Simulation summary

Mg3CdO4 (P4/nmm) by PBEsol => volume of the unit cell 168.6 Å³, number of formula units Z 2
Co-Ni-Al compound Co$_{3}$NiAl$_{4}$ (No. 229) by HSE06 (remark: doubtful) => volume of the unit cell 190.8 Å³, number of atoms in the cell 16, volume per atom 11.92 Å³
Ga2AlBP4 (Amm2) by PBEsol => volume of the unit cell 286.3 Å³, number of atoms in the cell 16, volume per atom 17.90 Å³
tetragonal perovskite TiSnO$_{3}$ by r2SCAN => volume of the unit cell (Z = 1) 66.30 Å³
lanthanum indium hydride (LaInH$_{6}$) (No. 166) by r2SCAN+rVV10 => volume of the unit cell (hexagonal axes) 258.3 Å³, number of atoms in the cell 24
MoPoO$_{4}$(SO$_{4}$) (No. 156) by r2SCAN+D4 => volume of the unit cell 146.1 Å³, number of formula units Z 1
ScInSb2Te6 (Imm2) by r2SCAN => volume of the unit cell (20 atoms) 637.9 Å³, volume per atom 31.90 Å³
potassium aluminum telluride (KAlTe$_{2}$) (No. 66) by HSE06 => volume of the unit cell 589.7 Å³, number of atoms in the cell 16
Pt-Co-Cu compound PtCoCu$_{6}$ (No. 123) by EAM (force field) => volume of the unit cell (8 atoms) 93.24 Å³
zinc indium aluminum sulfide (ZnInAlS$_{4}$) (No. 82) by OFR2 => volume of the unit cell (Z = 2) 309.3 Å³
Co-Ni-Cu compound Co$_{2}$NiCu$_{2}$ (No. 44) by PBEsol => volume of the unit cell 107.6 Å³, number of atoms in the cell 10, volume per atom 10.76 Å³
magnesium aluminum niobium oxide (Mg$_{4}$AlNbO$_{8}$) (No. 82) by SevenNet-l3i5 (machine-learned potential) => volume of the unit cell (28 atoms) 364.2 Å³
nickel telluride (Ni$_{2}$Te) (No. 164) by LDA => volume of the unit cell (Z = 2) 96.72 Å³, volume per atom 16.12 Å³
Zr-Ru-Zn compound Zr$_{5}$Ru$_{4}$Zn (No. 123) by r2SCAN => volume of the unit cell 175.1 Å³, number of atoms in the cell 10
4H-ZnS by PBE => volume of the unit cell 161.3 Å³, number of formula units Z 4, volume per atom 20.16 Å³
cesium magnesium chloride (Cs$_{2}$MgCl$_{4}$) (No. 139) by LDA => volume of the unit cell (Z = 2) 402.8 Å³
rubidium lanthanum silver sulfide (RbLa$_{2}$AgS$_{4}$) (No. 63) by r2SCAN+rVV10 => volume of the unit cell (32 atoms) 871.0 Å³
Nb$_{2}$SiTe$_{4}$ (No. 14) by r2SCAN+rVV10 => volume of the unit cell (14 atoms) 365.5 Å³
NaAgGa$_{2}$S$_{2}$Te$_{2}$ (No. 5) by r2SCAN => volume of the unit cell (16 atoms) 420.4 Å³
CsAg$_{2}$PS$_{4}$ (No. 40) by r2SCAN+rVV10 => volume of the unit cell (Z = 4) 785.3 Å³
palladium platinum aluminum germanide (PdPt$_{3}$Al$_{3}$Ge) (No. 1) by MACE-MPA-0 (machine-learned potential) => volume of the unit cell (Z = 1) 118.9 Å³
Mg-Ga-Al compound Mg$_{3}$GaAl (No. 71) by r2SCAN => volume of the unit cell 404.2 Å³, number of formula units Z 4
TaNbSi3C5 (P3m1) by r2SCAN => volume of the unit cell 119.2 Å³, number of atoms in the cell 10, volume per atom 11.92 Å³
barium strontium oxide (BaSr$_{3}$O$_{4}$) (No. 38) by AM05 => volume of the unit cell 377.6 Å³, number of formula units Z 2, volume per atom 23.60 Å³